Within r²SCAN, Li2Ba2TeO6 (space group R-3m) is found to have a per-atom electron population of the occupied O(2p) states of 5.3 and an oxygen 2p band centre (filled states only, valence band top at zero) of -1.82 eV.

SrCuMnSe₃ (space group P2₁/m) was studied in HSE, where its largest atomic spin magnetic moment equals 4.316 μB.

Within r²SCAN, Hf₆VIr₅ (space group Cmmm) is found to have an average Hf Bader charge of 1.59 e, an average V Bader charge of 0.01 e and an average Ir Bader charge of -1.91 e.

BiGaO3 (space group Pmc21) was studied in r²SCAN, where its distance between the nearest gallium and oxygen atoms equals 1.85 angstrom and its distance between the nearest bismuth and oxygen atoms equals 2.19 angstrom.